Computed values

Al2 Ge1 Ru3 [No. 65] / r2SCAN / energy above the convex hull 0.0 meV/atom / crystal binding energy relative to isolated atoms 5.59 eV atom⁻¹ / total density of states (TDOS) at EF 0.60 per eV per atom / γ_bare 8.52 mJ/(mol K²) / ρ_calc 8.96 g cm⁻³
PdAg3Au3In5 [P3m1] / PBEsol+DMFT / linear specific heat coefficient γ 11.92 mJ/(mol K²)
Mo2IrNi [P4/mmm] / r2SCAN / minimum optical phonon frequency ω_min at the Γ point (imaginary modes negative) 145.0 1/cm / orientation-averaged linear thermal expansion coefficient αL(300 K) 7.114 ppm/K / average Grüneisen parameter at 300 K 2.187 / molar heat capacity at constant pressure and 300 K 96.92 J/(mol K) / third-law entropy at 298.15 K 125.80 J/(mol K)
B6 Ba1 Ni12 [No. 166] / r2SCAN / energy above the convex hull 0.0 meV/atom / crystal binding energy relative to isolated atoms 5.32 eV atom⁻¹ / total density of states (TDOS) at EF 0.47 per eV per atom / γ_bare 21.1 mJ/(mol K²) / ρ_calc 7.62 g cm⁻³
AgAu5In2 [Pbam] / r2SCAN / energy above the convex hull 42 meV/atom / crystal binding energy relative to isolated atoms 3.23 eV atom⁻¹ / total density of states (TDOS) at EF 0.29 per eV per atom / γ_bare 5.44 mJ/(mol K²) / ρ_calc 14.91 g cm⁻³ / formation enthalpy with spin-orbit coupling -0.125 eV atom⁻¹
Mg1 Ru2 Sn1 [No. 123] / r2SCAN / energy above the convex hull 80 meV/atom / crystal binding energy relative to isolated atoms 4.47 eV atom⁻¹ / total density of states (TDOS) at EF 0.91 per eV per atom / γ_bare 8.60 mJ/(mol K²) / ρ_calc 9.19 g cm⁻³ / formation enthalpy with spin-orbit coupling -0.080 eV atom⁻¹
Fe8 Ta1 Ti3 [No. 160] / r2SCAN / energy above the convex hull 2 meV/atom / crystal binding energy relative to isolated atoms 5.13 eV atom⁻¹ / total density of states (TDOS) at EF 0.61 per eV per atom / γ_bare 17.3 mJ/(mol K²) / ρ_calc 8.04 g cm⁻³ / formation enthalpy with spin-orbit coupling -0.183 eV atom⁻¹
CaLa3Ru [P1] / r2SCAN / energy above the convex hull 40 meV/atom / crystal binding energy relative to isolated atoms 4.21 eV atom⁻¹ / total density of states (TDOS) at EF 0.98 per eV per atom / γ_bare 11.50 mJ/(mol K²) / ρ_calc 5.19 g cm⁻³
Au1 Ni4 [No. 71] / PBEsol+DMFT / linear specific heat coefficient γ 117.00 mJ/(mol K²)
V2Fe3S4 [Cm] / PBEsol+DMFT / linear specific heat coefficient γ 61.308 mJ/(mol K²)
a-Ti18.5Bi17.8O63.7 / r2SCAN+rVV10 (remark: a learned potential made the glass) / lattice vibrational entropy at 300 K 2.75 k_B per atom / ZPE 62.4 meV/atom
Rh6CuNiAl4 [I4/mmm] / PBEsol+DMFT / linear specific heat coefficient γ 29.32 mJ/(mol K²)
ScIrCoIn [I-4m2] / PBEsol+DMFT / linear specific heat coefficient γ 4.468 mJ/(mol K²)
a-SiC:H (32 at.% Si, 63 at.% C and 5 at.% H, 2.462 g/cm3) / r2SCAN+rVV10 (remark: a learned potential made the glass) / lattice vibrational entropy at 300 K 1.145 k_B per atom / ZPE 128 meV/atom
Ce3 Hf2 P6 Zr1 [No. 12] / r2SCAN / energy above the convex hull 11 meV/atom / crystal binding energy relative to isolated atoms 5.83 eV atom⁻¹ / total density of states (TDOS) at EF 0.70 per eV per atom / γ_bare 19.9 mJ/(mol K²) / ρ_calc 6.84 g cm⁻³ / formation enthalpy with spin-orbit coupling -1.611 eV atom⁻¹
Au2 Ga1 La1 Sn1 [No. 129] / r2SCAN / energy above the convex hull 0.0 meV/atom / crystal binding energy relative to isolated atoms 4.10 eV atom⁻¹ / total density of states (TDOS) at EF 0.35 per eV per atom / γ_bare 4.10 mJ/(mol K²) / ρ_calc 10.63 g cm⁻³ / formation enthalpy with spin-orbit coupling -0.745 eV atom⁻¹
Ge1 Mn1 Se3 [No. 11] / r2SCAN+rVV10 / constant-volume heat capacity (Cv, 50 K) 46.0 J/(mol K) / constant-volume heat capacity (Cv, 100 K) 88.0 J/(mol K) / constant-volume heat capacity (Cv, 200 K) 113.0 J/(mol K) / constant-volume heat capacity (Cv, 298 K) 119.0 J/(mol K) / constant-volume heat capacity (Cv, 600 K) 123.5 J/(mol K) / constant-volume heat capacity (Cv, 1000 K) 124.0 J/(mol K)
Ba1 O4 Y2 [No. 62], element: Ba / r2SCAN, harmonic / band-edge frequency ratio f_upper/f_lower of the first phononic bandgap calculated with r2SCAN (1 if no gap exists) 1.05 / vibrational zero-point energy at the r²SCAN level 51.1 meV/atom / phonon entropy at 298 K calculated with r2SCAN 165.9 J/(mol K) / r2SCAN Ba-projected mean phonon frequency ⟨ω⟩ 112 1/cm / average force constant of the Ba atoms from the r2SCAN meta-GGA 121 N/m / r2SCAN rms vibrational amplitude of Ba per Cartesian direction at 0 K 0.0354 Å
Al4 Ca2 Co1 Ge2 [No. 139] / r2SCAN / energy above the convex hull 0.0 meV/atom / crystal binding energy relative to isolated atoms 4.00 eV atom⁻¹ / total density of states (TDOS) at EF 0.23 per eV per atom / γ_bare 4.95 mJ/(mol K²) / ρ_calc 3.85 g cm⁻³
Sc3Ru2Ga [P4/mmm] / PBEsol+DMFT / linear specific heat coefficient γ 8.196 mJ/(mol K²)
Pt4 Sb4 Sc1 Y3 [No. 215] / PET-OMAD-S (machine-learned potential) / orientation-averaged linear thermal expansion coefficient αL(300 K) 9.272 ppm/K / average Grüneisen parameter at 300 K 1.665 / molar heat capacity at constant pressure and 300 K 291.5 J/(mol K) / third-law entropy at 298.15 K 455.3 J/(mol K)
SrNi2Zn3 [Cmcm] / r2SCAN / energy above the convex hull 0.0 meV/atom / crystal binding energy relative to isolated atoms 2.85 eV atom⁻¹ / total density of states (TDOS) at EF 0.42 per eV per atom / γ_bare 5.94 mJ/(mol K²) / ρ_calc 6.59 g cm⁻³
La2 Te5 [No. 63] / r2SCAN+rVV10 / energy above the convex hull 0.0 meV/atom / crystal binding energy relative to isolated atoms 4.42 eV atom⁻¹ / total density of states (TDOS) at EF 0.18 per eV per atom / γ_bare 2.87 mJ/(mol K²) / ρ_calc 6.77 g cm⁻³ / formation enthalpy with spin-orbit coupling -1.416 eV atom⁻¹
TbCo12B6 [R-3m] / r2SCAN / energy above the convex hull 20 meV/atom / total density of states (TDOS) at EF 0.58 per eV per atom / γ_bare 25.8 mJ/(mol K²) / ρ_calc 8.34 g cm⁻³ / total magnetic moment without the 4f contribution 9.57 μB per formula unit
MgV4O10 [P-1] / harmonic phonons (r2SCAN+U, with PBEsol+U's Born charges) / first phononic bandgap edge ratio f_upper/f_lower from r2SCAN+U (1 when there is no gap) 1.14 / zero-point energy (r2SCAN+U) 75.9 meV/atom / S_vib (298 K, r2SCAN+U) 273 J/(mol K) / phonon heat capacity at 298 K in the harmonic approximation (r2SCAN+U) 270 J/(mol K)
O1 Sb2 Sr1 Ti2 [No. 123] / r2SCAN / energy above the convex hull 0.0 meV/atom / crystal binding energy relative to isolated atoms 4.71 eV atom⁻¹ / total density of states (TDOS) at EF 0.10 per eV per atom / γ_bare 1.44 mJ/(mol K²) / ρ_calc 5.53 g cm⁻³ / formation enthalpy with spin-orbit coupling -1.526 eV atom⁻¹
Ca1 Pd2 Si2 [No. 139] / r2SCAN / energy above the convex hull 0.0 meV/atom / crystal binding energy relative to isolated atoms 4.74 eV atom⁻¹ / total density of states (TDOS) at EF 0.51 per eV per atom / γ_bare 6.00 mJ/(mol K²) / ρ_calc 5.91 g cm⁻³
Ca4 Co1 O6 [No. 167] / r2SCAN+U / constant-volume heat capacity (Cv, 50 K) 20 J/(mol K) / constant-volume heat capacity (Cv, 100 K) 81 J/(mol K) / constant-volume heat capacity (Cv, 200 K) 175 J/(mol K) / constant-volume heat capacity (Cv, 298 K) 219 J/(mol K) / constant-volume heat capacity (Cv, 600 K) 258 J/(mol K) / constant-volume heat capacity (Cv, 1000 K) 268 J/(mol K)
Ba1 Nd2 O5 Pt1 [No. 127] / r2SCAN / constant-volume heat capacity (Cv, 50 K) 49.5 J/(mol K) / constant-volume heat capacity (Cv, 100 K) 106.2 J/(mol K) / constant-volume heat capacity (Cv, 200 K) 163.8 J/(mol K) / constant-volume heat capacity (Cv, 298 K) 189.0 J/(mol K) / constant-volume heat capacity (Cv, 600 K) 214.2 J/(mol K) / constant-volume heat capacity (Cv, 1000 K) 220.5 J/(mol K)
Ca1 Mn2 O8 Sr3 [No. 99] / r2SCAN+U / constant-volume heat capacity (Cv, 50 K) 38 J/(mol K) / constant-volume heat capacity (Cv, 100 K) 120 J/(mol K) / constant-volume heat capacity (Cv, 200 K) 231 J/(mol K) / constant-volume heat capacity (Cv, 298 K) 281 J/(mol K) / constant-volume heat capacity (Cv, 600 K) 329 J/(mol K) / constant-volume heat capacity (Cv, 1000 K) 342 J/(mol K)
Fe1 Hf1 Zn11 [No. 12] / r2SCAN / energy above the convex hull 35 meV/atom / crystal binding energy relative to isolated atoms 2.17 eV atom⁻¹ / total density of states (TDOS) at EF 0.29 per eV per atom / γ_bare 8.8 mJ/(mol K²) / ρ_calc 8.49 g cm⁻³ / formation enthalpy with spin-orbit coupling -0.077 eV atom⁻¹
Se4 Te2 V3 [No. 156] / r2SCAN+rVV10 / energy above the convex hull 154 meV/atom / crystal binding energy relative to isolated atoms 4.07 eV atom⁻¹ / total density of states (TDOS) at EF 0.12 per eV per atom / γ_bare 2.52 mJ/(mol K²) / ρ_calc 5.83 g cm⁻³ / formation enthalpy with spin-orbit coupling -0.665 eV atom⁻¹